Simulation summary

compound; symmetry; system; functional; remark; result
Pb2SmAl3O8; No. 224; O vacancy defect, reduced coordinates (0.14, 0.14, 0.14), position 8e; r2SCAN with HSE06 band edges; The perfect crystal gains by a distortion that a defect or a carrier set off in another calculation, so it is probably unstable at 0 K, and these numbers are for the undistorted form; "zero-phonon transition energy for electron capture by the q = +2 defect 2.14 eV; Franck-Condon shift dFC for capture of an electron by a center of charge +2 1.14 eV; average phonon energy for electron capture in charge state +2 25 meV; lower limit of the Huang-Rhys parameter for electron capture at q = +2 44.8; configuration-coordinate crossing-point barrier for electron capture by the +2 charge state 0.22 eV; luminescence band maximum for radiative capture of an electron by the defect with charge +2 1.01 eV"
ZnAu2F8; No. 14; F vacancy defect, reduced coordinates (0.07, 0.1, 0.19), position 4e; r2SCAN with HSE06 band edges; further charges may be stable; "zero-phonon transition energy for electron capture by the q = +1 defect 2.40 eV; Franck-Condon shift dFC for capture of an electron by a center of charge +1 1.38 eV; luminescence band maximum for radiative capture of an electron by the defect with charge +1 1.02 eV; full width at half maximum of the emission band at room temperature for electron capture at charge +1 0.66 eV"
BiInSe3; R3m; Sn on In's site; r2SCAN+rVV10 with HSE06 band edges; -; "zero-phonon transition energy for hole capture by the q = 0 defect 0.77 eV; dFC (hole capture, initial charge state 0) 0.29 eV; average phonon energy for hole capture in charge state 0 17 meV; Huang–Rhys factor S (lower bound, hole capture, q = 0) 17.3; classical barrier height Eb for nonradiative h⁺ capture at q = 0 0.19 eV; peak photon energy emitted if hole capture by the 0 charge state is radiative 0.48 eV"
zircon-type scandium orthoarsenate; No. 141; As-site Mo; r2SCAN with HSE06 band edges; -; "zero-phonon transition energy for hole capture by the q = 0 defect 4.26 eV; dFC (hole capture, initial charge state 0) 1.37 eV; average phonon energy for hole capture in charge state 0 81 meV; Huang–Rhys factor S (lower bound, hole capture, q = 0) 17.0; classical barrier height Eb for nonradiative h⁺ capture at q = 0 1.52 eV; peak photon energy emitted if hole capture by the 0 charge state is radiative 2.89 eV"
Ca2ZrTiSi2O10; P-1; Al on Ti's site; r2SCAN with HSE06 band edges; -; zero-phonon transition energy for electron capture by the q = 0 defect 3.70 eV
sinoite (disilicon dinitride oxide); -; interstitial H; r2SCAN with HSE06 band edges; -; "zero-phonon transition energy for hole capture by the q = -1 defect 3.46 eV; PL FWHM (300 K, hole capture, initial charge -1) 0.90 eV"
AgCoO2; P63/mmc; Ni on Co's site; r2SCAN with HSE06 band edges; -; "zero-phonon transition energy for electron capture by the q = +1 defect 1.49 eV; Franck-Condon shift dFC for capture of an electron by a center of charge +1 0.21 eV; average phonon energy for electron capture in charge state +1 62 meV; lower limit of the Huang-Rhys parameter for electron capture at q = +1 3.3; configuration-coordinate crossing-point barrier for electron capture by the +1 charge state 2.00 eV; luminescence band maximum for radiative capture of an electron by the defect with charge +1 1.28 eV"
Al4SiO8; No. 12; O-site N, Wyckoff site 4i, x = 0.36, y = 0, z = 0.54; r2SCAN with HSE06 band edges; -; "zero-phonon transition energy for electron capture by the q = 0 defect 4.57 eV; Franck-Condon shift dFC for capture of an electron by a center of charge 0 1.67 eV; average phonon energy for electron capture in charge state 0 78 meV; lower limit of the Huang-Rhys parameter for electron capture at q = 0 21.6; luminescence band maximum for radiative capture of an electron by the defect with charge 0 2.90 eV"
rock-salt calcium monosulfide; No. 225; S vacancy defect; r2SCAN with HSE06 band edges; further charges may be stable; "zero-phonon transition energy for electron capture by the q = +2 defect 1.84 eV; Franck-Condon shift dFC for capture of an electron by a center of charge +2 0.53 eV; average phonon energy for electron capture in charge state +2 31 meV; lower limit of the Huang-Rhys parameter for electron capture at q = +2 17.1; configuration-coordinate crossing-point barrier for electron capture by the +2 charge state 0.82 eV; luminescence band maximum for radiative capture of an electron by the defect with charge +2 1.32 eV"
indium(III) formate; No. 173; O vacancy defect, Wyckoff site 6c, atomic coordinates 0.15, 0.54, 0.93; r2SCAN+rVV10 with HSE06 band edges; further charges may be stable; zero-phonon transition energy for electron capture by the q = +2 defect 4.03 eV
defect chalcopyrite zinc gallium telluride; -; Te-site N; r2SCAN+rVV10 with HSE06 band edges; further charges may be stable; zero-phonon transition energy for electron capture by the q = 0 defect 1.64 eV
δ′-strontium metasilicate; No. 14; Sr-site Mn, reduced coordinates (0.26, 0.59, 0.34), position 4e; r2SCAN with HSE06 band edges; further charges may be stable; "zero-phonon transition energy for electron capture by the q = +1 defect 4.73 eV; Franck-Condon shift dFC for capture of an electron by a center of charge +1 1.66 eV; average phonon energy for electron capture in charge state +1 71 meV; lower limit of the Huang-Rhys parameter for electron capture at q = +1 23.3; configuration-coordinate crossing-point barrier for electron capture by the +1 charge state 1.42 eV; luminescence band maximum for radiative capture of an electron by the defect with charge +1 3.07 eV"